Simulation summary

| Compound | Space group | Theory | Result |
|---|---|---|---|
| Co16Ta6Si7 G phase | - | r2SCAN | volume of the unit cell (Z = 4) 1376 Å³; volume per atom 11.86 Å³ |
| B6Sb | R-3m | PBEsol | volume of the unit cell (hexagonal axes) 430.0 Å³; number of atoms in the cell 42 |
| trigonal ZnCd2S3 | P3m1 | MACE-MPA-0 (machine-learned potential) | volume of the unit cell (6 atoms) 145.2 Å³ |
| trigonal PtCo2Fe3 | P-3m1 | PBEsol | volume of the unit cell (6 atoms) 71.31 Å³ |
| LiRhTl2 | P4/mmm | r2SCAN | volume of the unit cell (4 atoms) 74.92 Å³ |
| IrSe2Br | Pnma | r²SCAN+D4 | volume of the unit cell (16 atoms) 340.0 Å³; volume per atom 21.25 Å³ |